{"compound": "orthorhombic ScSeI", "space_group": "Pmmn", "method": "r²SCAN+rVV10 shifted to the HSE06 gap", "computed onset above band gap [eV]": 0.33, "onset of direct absorption at 10 per μm [eV]": 2.98, "direct absorption at 589 nm [per μm]": 0.00, "efficiency of an ideal solar cell 0.5 μm thick by direct absorption [%]": 9.4}
{"compound": "Tl2ZnSnTe4", "space_group": "I-42m", "method": "r²SCAN+rVV10 shifted to the HSE06 gap", "computed onset above band gap [eV]": 0.51, "onset of direct absorption at 10 per μm [eV]": 1.88, "direct absorption at 589 nm [per μm]": 20, "efficiency of an ideal solar cell 0.5 μm thick by direct absorption [%]": 16.3}
{"compound": "Ba5Ge2Te2", "space_group": "Cmce", "method": "r²SCAN+rVV10 shifted to the HSE06 gap", "computed onset above band gap [eV]": 0.03, "onset of direct absorption at 10 per μm [eV]": 1.37, "direct absorption at 589 nm [per μm]": 20, "efficiency of an ideal solar cell 0.5 μm thick by direct absorption [%]": 24.6}
{"compound": "triclinic V3Sc2O8", "space_group": "P-1", "method": "r²SCAN+U shifted to the HSE06 gap", "computed onset above band gap [eV]": 0.04, "onset of direct absorption at 10 per μm [eV]": 2.07, "efficiency of an ideal solar cell 0.5 μm thick by direct absorption [%]": 21.7}
{"compound": "triclinic C26H18I2N2Pd", "space_group": "P-1", "method": "r²SCAN+rVV10 shifted to the HSE06 gap", "computed onset above band gap [eV]": 0.13, "onset of direct absorption at 10 per μm [eV]": 2.82, "direct absorption at 589 nm [per μm]": 0.00, "efficiency of an ideal solar cell 0.5 μm thick by direct absorption [%]": 8.6}
{"compound": "C21H15BrO", "space_group": "Cc", "method": "r²SCAN+rVV10 shifted to the HSE06 gap", "computed onset above band gap [eV]": 0.02, "onset of direct absorption at 10 per μm [eV]": 2.93, "direct absorption at 589 nm [per μm]": 0.00, "efficiency of an ideal solar cell 0.5 μm thick by direct absorption [%]": 5.5}
{"compound": "rhombohedral VAgBr6", "space_group": "R-3", "method": "r²SCAN+rVV10 shifted to the HSE06 gap", "computed onset above band gap [eV]": 0.05, "onset of direct absorption at 10 per μm [eV]": 0.97, "direct absorption at 589 nm [per μm]": 47, "efficiency of an ideal solar cell 0.5 μm thick by direct absorption [%]": 26.9}
{"compound": "Na2CuRhCl6", "space_group": "R3", "method": "r²SCAN shifted to the HSE06 gap", "computed onset above band gap [eV]": 0.31, "onset of direct absorption at 10 per μm [eV]": 2.27, "direct absorption at 589 nm [per μm]": 0.00, "efficiency of an ideal solar cell 0.5 μm thick by direct absorption [%]": 14.8}
{"compound": "BaLaAuS3", "space_group": "Pnma", "method": "r²SCAN+rVV10 shifted to the HSE06 gap", "computed onset above band gap [eV]": 0.22, "onset of direct absorption at 10 per μm [eV]": 3.25, "direct absorption at 589 nm [per μm]": 0.00, "efficiency of an ideal solar cell 0.5 μm thick by direct absorption [%]": 8.0}
{"compound": "monoclinic InBa5Te6", "space_group": "C2/m", "method": "r²SCAN+rVV10 shifted to the HSE06 gap", "computed onset above band gap [eV]": 0.06, "onset of direct absorption at 10 per μm [eV]": 0.54, "direct absorption at 589 nm [per μm]": 4.8, "efficiency of an ideal solar cell 0.5 μm thick by direct absorption [%]": 8.6}
{"compound": "tetragonal SnFr2At2Cl2", "space_group": "I4/mmm", "method": "r²SCAN+rVV10 shifted to the HSE06 gap", "computed onset above band gap [eV]": 0.00, "onset of direct absorption at 10 per μm [eV]": 3.07, "direct absorption at 589 nm [per μm]": 3.4, "efficiency of an ideal solar cell 0.5 μm thick by direct absorption [%]": 21.4}
{"compound": "monoclinic UCu2Na2S4", "space_group": "C2/m", "method": "r²SCAN shifted to the HSE06 gap", "computed onset above band gap [eV]": 0.36, "onset of direct absorption at 10 per μm [eV]": 2.47, "direct absorption at 589 nm [per μm]": 0.15, "efficiency of an ideal solar cell 0.5 μm thick by direct absorption [%]": 13.2}
{"compound": "K3Re2OBr10", "space_group": "I422", "method": "r²SCAN+rVV10 shifted to the HSE06 gap", "computed onset above band gap [eV]": 0.06, "onset of direct absorption at 10 per μm [eV]": 1.32, "efficiency of an ideal solar cell 0.5 μm thick by direct absorption [%]": 19.5}
{"compound": "monoclinic Ga2Na2Te3Se", "space_group": "C2", "method": "r²SCAN+rVV10 shifted to the HSE06 gap", "computed onset above band gap [eV]": 0.17, "onset of direct absorption at 10 per μm [eV]": 3.13, "direct absorption at 589 nm [per μm]": 0.00, "efficiency of an ideal solar cell 0.5 μm thick by direct absorption [%]": 10.4}
{"compound": "tetragonal Ga3Cs2", "space_group": "I4/mmm", "method": "r²SCAN shifted to the HSE06 gap", "computed onset above band gap [eV]": 0.82, "onset of direct absorption at 10 per μm [eV]": 1.24, "direct absorption at 589 nm [per μm]": 58, "efficiency of an ideal solar cell 0.5 μm thick by direct absorption [%]": 0.5}
{"compound": "orthorhombic MnCuYTe3", "space_group": "Cmcm", "method": "r²SCAN+rVV10 shifted to the HSE06 gap", "computed onset above band gap [eV]": 0.05, "onset of direct absorption at 10 per μm [eV]": 2.09, "direct absorption at 589 nm [per μm]": 11, "efficiency of an ideal solar cell 0.5 μm thick by direct absorption [%]": 23.5}
{"compound": "monoclinic AcTl2K3O6", "space_group": "C2/m", "method": "r²SCAN shifted to the HSE06 gap", "computed onset above band gap [eV]": 0.35, "onset of direct absorption at 10 per μm [eV]": 3.36, "direct absorption at 589 nm [per μm]": 0.00, "efficiency of an ideal solar cell 0.5 μm thick by direct absorption [%]": 11.1}
{"compound": "tetragonal PbO2", "space_group": "I4/m", "method": "r²SCAN shifted to the HSE06 gap", "computed onset above band gap [eV]": 0.59, "onset of direct absorption at 10 per μm [eV]": 2.67, "direct absorption at 589 nm [per μm]": 3.6, "efficiency of an ideal solar cell 0.5 μm thick by direct absorption [%]": 16.5}
{"compound": "rhombohedral RuU3Na4N8", "space_group": "R-3m", "method": "r²SCAN shifted to the HSE06 gap", "computed onset above band gap [eV]": 0.13, "onset of direct absorption at 10 per μm [eV]": 1.66, "direct absorption at 589 nm [per μm]": 13, "efficiency of an ideal solar cell 0.5 μm thick by direct absorption [%]": 30.3}
{"compound": "monoclinic UTl2RbCl8", "space_group": "P2/m", "method": "r²SCAN+rVV10 shifted to the HSE06 gap", "computed onset above band gap [eV]": 0.04, "onset of direct absorption at 10 per μm [eV]": 3.82, "direct absorption at 589 nm [per μm]": 5.5, "efficiency of an ideal solar cell 0.5 μm thick by direct absorption [%]": 22.0}
{"compound": "monoclinic LaSb3S6", "space_group": "P21/m", "method": "r²SCAN+rVV10 shifted to the HSE06 gap", "computed onset above band gap [eV]": 0.43, "onset of direct absorption at 10 per μm [eV]": 2.67, "direct absorption at 589 nm [per μm]": 1.9, "efficiency of an ideal solar cell 0.5 μm thick by direct absorption [%]": 18.3}
{"compound": "tetragonal CoZnON", "space_group": "P4/nmm", "method": "r²SCAN shifted to the HSE06 gap", "computed onset above band gap [eV]": 0.15, "onset of direct absorption at 10 per μm [eV]": 2.71, "direct absorption at 589 nm [per μm]": 0.00, "efficiency of an ideal solar cell 0.5 μm thick by direct absorption [%]": 12.5}
{"compound": "Er2OBr3", "space_group": "C2/m", "method": "r²SCAN+rVV10 shifted to the HSE06 gap", "remark": "4f levels left out", "computed onset above band gap [eV]": 0.15, "onset of direct absorption at 10 per μm [eV]": 1.87, "direct absorption at 589 nm [per μm]": 18, "efficiency of an ideal solar cell 0.5 μm thick by direct absorption [%]": 25.8}
{"compound": "CsKIrF6", "space_group": "P312", "method": "r²SCAN shifted to the HSE06 gap", "computed onset above band gap [eV]": 3.10, "onset of direct absorption at 10 per μm [eV]": 5.91, "direct absorption at 589 nm [per μm]": 0.00, "efficiency of an ideal solar cell 0.5 μm thick by direct absorption [%]": 1.4}